Computed values

According to PET-OMAD-S (machine-learned potential), orthorhombic NbMo$_{6}$ (Fmmm, No. 69) has a G$_{Hill}$ of 85.28 GPa, a Young's modulus (Voigt–Reuss–Hill average) of 229.0 GPa, a polycrystalline Poisson's ratio ν (Hill average) of 0.342, a polycrystalline P-wave velocity of 5.917 km/s, a transverse elastic wave velocity in the polycrystal of 2.897 km/s and a Debye temperature from elastic wave velocities of 387.6 K.
According to PBEsol, cubic SrGeH$_{6}$ (Fm$\bar{3}$m, No. 225) has a G$_{Hill}$ of 11.43 GPa, a Young's modulus (Voigt–Reuss–Hill average) of 30.12 GPa, an elastic modulus C$_{11}$ of 71.55 GPa, an elastic modulus C$_{12}$ of 5.64 GPa and an elastic modulus C$_{44}$ of 4.55 GPa.
According to PET-OMat-S (machine-learned potential), orthorhombic Ru$_{2}$PtAl$_{3}$ (Cmmm, No. 65) has a G$_{Hill}$ of 106.0 GPa, a Young's modulus (Voigt–Reuss–Hill average) of 269.1 GPa, a polycrystalline Poisson's ratio ν (Hill average) of 0.270, a polycrystalline P-wave velocity of 5.911 km/s, a transverse elastic wave velocity in the polycrystal of 3.321 km/s and a Debye temperature from elastic wave velocities of 459.0 K.
According to rVV10, rhombohedral ZrSn$_{3}$S$_{8}$ (R$\bar{3}$m, No. 166) has a G$_{Hill}$ of 18.27 GPa, a Young's modulus (Voigt–Reuss–Hill average) of 46.69 GPa, an elastic modulus C$_{11}$ of 106.5 GPa, an elastic modulus C$_{12}$ of 31.17 GPa and an elastic modulus C$_{13}$ of 14.89 GPa.
According to MACE-MPA-0+D3(BJ) (machine-learned potential), monoclinic C$_{7}$H$_{8}$N$_{4}$Te (P2$_{1}$, No. 4) has a G$_{Hill}$ of 6.59 GPa, a Young's modulus (Voigt–Reuss–Hill average) of 17.59 GPa and a polycrystalline Poisson's ratio ν (Hill average) of 0.335.
At the r2SCAN level, alpha-NaFeO2-type SrHfN$_{2}$ shows a G$_{Hill}$ of 124.7 GPa, a Young's modulus (Voigt–Reuss–Hill average) of 300.8 GPa, an elastic modulus C$_{11}$ of 345.5 GPa, an elastic modulus C$_{12}$ of 86.25 GPa and an elastic modulus C$_{13}$ of 74.92 GPa.
According to PET-MAD-S 1.6 (machine-learned potential), trigonal Sn$_{3}$Zn$_{2}$CdSe$_{3}$Te$_{3}$ (P31m, No. 157) has a G$_{Hill}$ of 16.10 GPa, a Young's modulus (Voigt–Reuss–Hill average) of 42.43 GPa, a polycrystalline Poisson's ratio ν (Hill average) of 0.317, a polycrystalline P-wave velocity of 3.270 km/s, a transverse elastic wave velocity in the polycrystal of 1.692 km/s and a Debye temperature from elastic wave velocities of 181.5 K.
At the PET-MAD-S 1.6 (machine-learned potential) level, monoclinic NaSnF$_{2}$Cl (P2$_{1}$/m, No. 11) shows a G$_{Hill}$ of 8.82 GPa, a Young's modulus (Voigt–Reuss–Hill average) of 23.91 GPa, a polycrystalline Poisson's ratio ν (Hill average) of 0.356, a polycrystalline P-wave velocity of 3.250 km/s, a transverse elastic wave velocity in the polycrystal of 1.538 km/s and a Debye temperature from elastic wave velocities of 192.5 K.
At the PET-MAD-S 1.6 (machine-learned potential) level, InB4N3P2 (R3m) shows a G$_{Hill}$ of 50.73 GPa, a Young's modulus (Voigt–Reuss–Hill average) of 140.2 GPa, an elastic modulus C$_{11}$ of 233.0 GPa, an elastic modulus C$_{12}$ of 209.7 GPa, an elastic modulus C$_{13}$ of 96.38 GPa and an elastic modulus C$_{33}$ of 549.1 GPa.
According to PBEsol, trigonal ordered Mg$_{0.25}$Cd$_{0.75}$Se$_{0.5}$Te$_{0.5}$ (P3m1, No. 156) has a G$_{Hill}$ of 13.21 GPa, a Young's modulus (Voigt–Reuss–Hill average) of 36.05 GPa, an elastic modulus C$_{11}$ of 63.61 GPa, an elastic modulus C$_{12}$ of 37.03 GPa and an elastic modulus C$_{13}$ of 31.85 GPa.
At the PBEsol level, Ag2AlGaO4 (R-3m) (1 + 1 superlattice) shows a G$_{Hill}$ of 56.02 GPa, a Young's modulus (Voigt–Reuss–Hill average) of 150.8 GPa, an elastic modulus C$_{11}$ of 270.7 GPa, an elastic modulus C$_{12}$ of 88.90 GPa, an elastic modulus C$_{13}$ of 80.04 GPa and an elastic modulus C$_{33}$ of 467.3 GPa.
According to PBEsol, Zr4SiGe3Te2Se2 (Fmm2) has a G$_{Hill}$ of 64.59 GPa, a Young's modulus (Voigt–Reuss–Hill average) of 158.5 GPa, a highest zone-center phonon frequency of the computed cell of 304.7 1/cm, an enthalpy of mixing ΔH$_{mix}$ from the P4mm end members Zr$_{2}$Si$_{2}$TeSe and Zr$_{2}$Ge$_{2}$TeSe of 2.905 meV/atom, a polycrystalline Poisson's ratio ν (Hill average) of 0.227 and a polycrystalline P-wave velocity of 5.070 km/s.
According to PET-MAD-S 1.6+D3(BJ) (machine-learned potential), trigonal KCdInCl$_{6}$ (P312, No. 149) (on the lattice of RbCdInCl6) has a G$_{Hill}$ of 6.79 GPa, a Young's modulus (Voigt–Reuss–Hill average) of 17.46 GPa, an elastic modulus C$_{11}$ of 33.75 GPa, an elastic modulus C$_{12}$ of 15.95 GPa, an elastic modulus C$_{13}$ of 7.80 GPa and an elastic modulus C$_{33}$ of 12.19 GPa.
At the PET-MAD-S 1.6+D3(BJ) (machine-learned potential) level, monoclinic Cd$_{5}$ZnS$_{4}$Te$_{2}$ (Cm, No. 8) shows a G$_{Hill}$ of 15.97 GPa, a Young's modulus (Voigt–Reuss–Hill average) of 43.69 GPa, a highest zone-center phonon frequency of the computed cell of 303.6 1/cm, a polycrystalline Poisson's ratio ν (Hill average) of 0.368, a polycrystalline P-wave velocity of 3.830 km/s and a transverse elastic wave velocity in the polycrystal of 1.751 km/s.
According to PET-MAD-S 1.6 (machine-learned potential), monoclinic Ca$_{2}$C$_{2}$At (C2/c, No. 15) has a G$_{Hill}$ of 21.03 GPa, a Young's modulus (Voigt–Reuss–Hill average) of 52.32 GPa, a polycrystalline Poisson's ratio ν (Hill average) of 0.244, a polycrystalline P-wave velocity of 3.735 km/s, a transverse elastic wave velocity in the polycrystal of 2.173 km/s and a Debye temperature from elastic wave velocities of 250.8 K.
At the HSE06 level, tetragonal MnWB (P4/mbm, No. 127) (on the lattice of MoWB) (remark: doubtful) shows a G$_{Hill}$ of 142.3 GPa, a Young's modulus (Voigt–Reuss–Hill average) of 334.0 GPa, an elastic modulus C$_{11}$ of 437.7 GPa, an elastic modulus C$_{12}$ of 69.06 GPa, an elastic modulus C$_{13}$ of 53.64 GPa and an elastic modulus C$_{33}$ of 324.3 GPa.